According to MACE-MPA-0 (machine-learned potential), tetragonal Pb2ZrTiO6 (PZT 50/50) in P4mm has a conventional cell volume of 143.1 Å³ and a number of atoms in the cell of 10.